Computed values

* CdCsAs (space group P63/mmc), start: HSE06: GW (G0W0 from HSE06) calculated band gap 0.68 eV
* ilmenite-type cadmium metastannate: DFT-LDA calculated band gap 0.94 eV [experimental value: band gap 3.07 eV (ilmenite)]
* BeClF (space group I-4): hybrid DFT (HSE06) calculated band gap 7.76 eV
* YGaSb2O8 (space group P2/c): hybrid DFT (HSE06) calculated band gap 3.62 eV